DFT results

Formula	Symmetry	System	Functional	Remark	Result
SrGeF6	Fm-3m	electrons	HSE06 + SOC	-	highest power factor over relaxation time (300 K) 3.3 ×10¹⁰ W/(m K² s); highest power factor over relaxation time (600 K) 9.0 ×10¹⁰ W/(m K² s); highest power factor over relaxation time (900 K) 16 ×10¹⁰ W/(m K² s)
half-Heusler CoSbTi	-	hole carriers	HSE06 + SOC	-	highest power factor over relaxation time (300 K) 22 ×10¹⁰ W/(m K² s); highest power factor over relaxation time (600 K) 66 ×10¹⁰ W/(m K² s); highest power factor over relaxation time (900 K) 110 ×10¹⁰ W/(m K² s)
AgS2Y	No. 156	n-type conduction	HSE06 + SOC	-	highest power factor over relaxation time (300 K) 22 ×10¹⁰ W/(m K² s); highest power factor over relaxation time (600 K) 64 ×10¹⁰ W/(m K² s); highest power factor over relaxation time (900 K) 100 ×10¹⁰ W/(m K² s)
CdMgSSe	No. 156	n-type conduction	r2SCAN + SOC	-	highest power factor over relaxation time (300 K) 1.7 ×10¹⁰ W/(m K² s); highest power factor over relaxation time (600 K) 4.8 ×10¹⁰ W/(m K² s); highest power factor over relaxation time (900 K) 8.6 ×10¹⁰ W/(m K² s)
Ag2GeSeTe2	No. 36	n-type conduction	r2SCAN + SOC	The undoped crystal's own electrons and holes change the coefficient by 10 μV/K or more up to 10¹⁹ per cm³ at 600 K and up to 10²⁰ at 900 K, and the second set's often at heavier doping and lower temperature too. Those values hang on the gap, and on giving electrons and holes the same relaxation time. r2SCAN usually makes a gap too narrow. HSE06 gives these bands a gap of 0.53 eV	highest power factor over relaxation time (with a coefficient of at least 100 microvolt per K, 300 K) 1.1 ×10¹⁰ W/(m K² s)
Al2SiO	I-42d	electrons	HSE06 + SOC	-	highest power factor over relaxation time (300 K) 2.3 ×10¹⁰ W/(m K² s); highest power factor over relaxation time (600 K) 7.2 ×10¹⁰ W/(m K² s); highest power factor over relaxation time (900 K) 13 ×10¹⁰ W/(m K² s)
BaO6SnSrZr	No. 216	hole carriers	r2SCAN + SOC	-	highest power factor over relaxation time (300 K) 34 ×10¹⁰ W/(m K² s); highest power factor over relaxation time (600 K) 62 ×10¹⁰ W/(m K² s); highest power factor over relaxation time (900 K) 74 ×10¹⁰ W/(m K² s)
GaHgSbTe	No. 160	hole carriers	HSE06 + SOC	-	highest power factor over relaxation time (300 K) 3.2 ×10¹⁰ W/(m K² s); highest power factor over relaxation time (600 K) 11 ×10¹⁰ W/(m K² s); highest power factor over relaxation time (900 K) 21 ×10¹⁰ W/(m K² s)
Ca2P2Zn	No. 36	n-type conduction	r2SCAN + SOC	-	highest power factor over relaxation time (300 K) 8.4 ×10¹⁰ W/(m K² s); highest power factor over relaxation time (600 K) 22 ×10¹⁰ W/(m K² s); highest power factor over relaxation time (900 K) 37 ×10¹⁰ W/(m K² s)
InSe	I4/mmm	holes	HSE06 + SOC	-	highest power factor over relaxation time (with a coefficient of at least 100 microvolt per K, 300 K) 8.4 ×10¹⁰ W/(m K² s); highest power factor over relaxation time (with a coefficient of at least 100 microvolt per K, 600 K) 30 ×10¹⁰ W/(m K² s)
post-perovskite CaO3Pt	-	hole carriers	r2SCAN + SOC	-	highest power factor over relaxation time (300 K) 30 ×10¹⁰ W/(m K² s); highest power factor over relaxation time (600 K) 42 ×10¹⁰ W/(m K² s); highest power factor over relaxation time (900 K) 45 ×10¹⁰ W/(m K² s)
Li8N2Te	No. 109	hole carriers	HSE06 + SOC	-	highest power factor over relaxation time (300 K) 7.6 ×10¹⁰ W/(m K² s); highest power factor over relaxation time (600 K) 17 ×10¹⁰ W/(m K² s); highest power factor over relaxation time (900 K) 25 ×10¹⁰ W/(m K² s)
chalcopyrite As2CdSn	-	n-type conduction	r2SCAN + SOC	The undoped crystal's own electrons and holes change the coefficient by 10 μV/K or more up to 10¹⁸ per cm³ at 600 K and up to 10¹⁹ at 900 K, and the second set's often at heavier doping and lower temperature too. Those values hang on the gap, and on giving electrons and holes the same relaxation time. r2SCAN usually makes a gap too narrow. HSE06 gives these bands a gap of 0.25 eV	highest power factor over relaxation time (300 K) 0.44 ×10¹⁰ W/(m K² s); highest power factor over relaxation time (600 K) 1.5 ×10¹⁰ W/(m K² s); highest power factor over relaxation time (900 K) 3.7 ×10¹⁰ W/(m K² s)
Ag3S4Sb	No. 31	n-type conduction	r2SCAN + SOC	The undoped crystal's own electrons and holes change the coefficient by 10 μV/K or more up to 10¹⁸ per cm³ at 900 K, and the second set's often at heavier doping and lower temperature too. Those values hang on the gap, and on giving electrons and holes the same relaxation time. r2SCAN usually makes a gap too narrow. HSE06 gives these bands a gap of 1.20 eV	highest power factor over relaxation time (300 K) 1.3 ×10¹⁰ W/(m K² s); highest power factor over relaxation time (600 K) 3.6 ×10¹⁰ W/(m K² s); highest power factor over relaxation time (900 K) 6.4 ×10¹⁰ W/(m K² s)
BaCdGe	No. 194	n-type conduction	HSE06 + SOC	-	highest power factor over relaxation time (300 K) 8.5 ×10¹⁰ W/(m K² s); highest power factor over relaxation time (600 K) 29 ×10¹⁰ W/(m K² s); highest power factor over relaxation time (900 K) 47 ×10¹⁰ W/(m K² s)
Cu3KSe2	No. 12	n-type conduction	r2SCAN + SOC	The undoped crystal's own electrons and holes change the coefficient by 10 μV/K or more up to 10¹⁸ per cm³ at 600 K and up to 10¹⁹ at 900 K, and the second set's often at heavier doping and lower temperature too. Those values hang on the gap, and on giving electrons and holes the same relaxation time. r2SCAN usually makes a gap too narrow. HSE06 gives these bands a gap of 1.02 eV	highest power factor over relaxation time (300 K) 1.7 ×10¹⁰ W/(m K² s); highest power factor over relaxation time (600 K) 5.3 ×10¹⁰ W/(m K² s); highest power factor over relaxation time (900 K) 10 ×10¹⁰ W/(m K² s)
orthorhombic SiSe2	Ibam	electrons	HSE06 + SOC	-	highest power factor over relaxation time (with a coefficient of at least 100 microvolt per K, 900 K) 22 ×10¹⁰ W/(m K² s)
O7P2Sn	No. 2	n-type conduction	r2SCAN + SOC	-	highest power factor over relaxation time (300 K) 3.3 ×10¹⁰ W/(m K² s); highest power factor over relaxation time (600 K) 8.9 ×10¹⁰ W/(m K² s); highest power factor over relaxation time (900 K) 15 ×10¹⁰ W/(m K² s)
BaF8In2	No. 12	n-type conduction	HSE06 + SOC	-	highest power factor over relaxation time (300 K) 2.9 ×10¹⁰ W/(m K² s); highest power factor over relaxation time (600 K) 8.0 ×10¹⁰ W/(m K² s); highest power factor over relaxation time (900 K) 14 ×10¹⁰ W/(m K² s)
BaP2	No. 14	n-type conduction	r2SCAN + SOC	The undoped crystal's own electrons and holes change the coefficient by 10 μV/K or more up to 10¹⁹ per cm³ at 900 K, and the second set's often at heavier doping and lower temperature too. Those values hang on the gap, and on giving electrons and holes the same relaxation time. r2SCAN usually makes a gap too narrow. HSE06 gives these bands a gap of 1.12 eV	highest power factor over relaxation time (with a coefficient of at least 100 microvolt per K, 300 K) 3.5 ×10¹⁰ W/(m K² s); highest power factor over relaxation time (with a coefficient of at least 100 microvolt per K, 600 K) 11 ×10¹⁰ W/(m K² s)
Ag3BiS3	No. 161	hole carriers	r2SCAN + SOC	The undoped crystal's own electrons and holes change the coefficient by 10 μV/K or more up to 10¹⁸ per cm³ at 900 K, and the second set's often at heavier doping and lower temperature too. Those values hang on the gap, and on giving electrons and holes the same relaxation time. r2SCAN usually makes a gap too narrow. HSE06 gives these bands a gap of 1.28 eV	highest power factor over relaxation time (300 K) 3.0 ×10¹⁰ W/(m K² s); highest power factor over relaxation time (600 K) 8.3 ×10¹⁰ W/(m K² s); highest power factor over relaxation time (900 K) 14 ×10¹⁰ W/(m K² s)
AsMgPSn	No. 24	hole carriers	HSE06 + SOC	-	highest power factor over relaxation time (300 K) 11 ×10¹⁰ W/(m K² s); highest power factor over relaxation time (600 K) 37 ×10¹⁰ W/(m K² s); highest power factor over relaxation time (900 K) 64 ×10¹⁰ W/(m K² s)
Ba2LaO6Ta	No. 14	hole carriers	HSE06 + SOC	-	highest power factor over relaxation time (300 K) 20 ×10¹⁰ W/(m K² s); highest power factor over relaxation time (600 K) 29 ×10¹⁰ W/(m K² s); highest power factor over relaxation time (900 K) 35 ×10¹⁰ W/(m K² s)
AsCuK2	No. 63	n-type conduction	HSE06 + SOC	-	highest power factor over relaxation time (with a coefficient of at least 100 microvolt per K, 300 K) 4.5 ×10¹⁰ W/(m K² s); highest power factor over relaxation time (with a coefficient of at least 100 microvolt per K, 600 K) 16 ×10¹⁰ W/(m K² s); highest power factor over relaxation time (with a coefficient of at least 100 microvolt per K, 900 K) 33 ×10¹⁰ W/(m K² s)